formula	symmetry	functional	remark	result
Al₅Ga₂P₇	R3m	r²SCAN	-	unit cell volume (hexagonal axes) 857.6 Å³; number of atoms in the cell 42; volume per atom 20.42 Å³
Rb2YScS4	P-3m1	PET-MAD-S 1.6 (machine-learned potential)	-	unit cell volume 207.1 Å³; number of atoms in the cell 8
SnAgTi	F4̄3m	rev-vdW-DF2	not the ground state	unit cell volume 253.3 Å³; number of atoms in the cell 12
HgCdS₂	P4̄m2	PBE+D4	-	cell volume 102.9 Å³; number of formula units Z 1; volume per atom 25.73 Å³
Co₃Ru	R3̄m	SevenNet-l3i5 (machine-learned potential)	-	unit-cell volume (hexagonal axes) 142.8 Å³; number of atoms in the cell 12
ordered Y₃Au₂Al₀.₅Ga₀.₅	Fmmm	GGA-PBEsol	-	conventional cell volume 1076 Å³; number of atoms in the cell 48; volume per atom 22.42 Å³
GaV	Cmcm	GGA-PBEsol	-	conventional cell volume 109.9 Å³; number of atoms in the cell 8
Mo	Im3̄m	GGA-PBEsol	-	conventional cell volume 30.71 Å³; number of atoms in the cell 2
IrPdCuGa	F-43m	GGA-PBEsol	-	cell volume V (16 atoms) 212.9 Å³
Ni₃Rb₂Se₄	Fddd	HSE	-	volume of the unit cell (Z = 8) 1846 Å³; volume per atom 25.64 Å³
NiCd₆	R3̄	r²SCAN	-	unit-cell volume (hexagonal axes, Z = 3) 400.2 Å³; volume per atom 19.06 Å³
1T-ZrTe₂	P3̄m1	rev-vdW-DF2	-	unit cell volume (3 atoms) 89.46 Å³; volume per atom 29.82 Å³
MnFr₃H₆	Fm3̄m	r²SCAN	-	volume of the unit cell (Z = 4) 848.8 Å³
GaS	R3m	r2SCAN+D4	-	volume of the conventional unit cell (hexagonal axes, 12 atoms) 260.2 Å³; volume per atom 21.68 Å³
YbLa₂Si₂Te₂	P3̄m1	r²SCAN	-	volume of the unit cell (Z = 1) 195.7 Å³; volume per atom 27.95 Å³
Tl₁₀Cd₂Cs₅	C2/m	GGA-PBEsol	-	volume of the unit cell (34 atoms) 1296 Å³; volume per atom 38.13 Å³
thortveitite-type Sc₂Si₂O₇	-	MS1	-	volume of the conventional unit cell (Z = 2) 258.0 Å³; volume per atom 11.73 Å³
Y₂O₃	Pccn	r²SCAN	-	cell volume V 294.4 Å³; number of formula units Z 4
KO₃Br	R3m	PET-MAD-S 1.6 (machine-learned potential)	-	unit cell volume (hexagonal axes, 15 atoms) 256.4 Å³; volume per atom 17.09 Å³
MgLaPd2	R-3m	MS-B86bl	-	volume of the unit cell (hexagonal axes, 12 atoms) 262.0 Å³
GaInO₃ II	-	LDA	-	unit cell volume 114.1 Å³; number of atoms in the cell 10
C₂ONBr	P1̄	r2SCAN+rVV10	-	volume of the unit cell (10 atoms) 182.9 Å³
fcc W	-	PET-MAD-S 1.6 (machine-learned potential)	-	unit-cell volume 64.60 Å³; number of atoms in the cell 4
PF3	P63mc	r2SCAN+D4	-	unit cell volume (8 atoms) 137.4 Å³; volume per atom 17.17 Å³